DFT results

Calculations on Ba5Sb in C2/m with r²SCAN yield a density of states at the Fermi energy of 0.88 per eV per atom.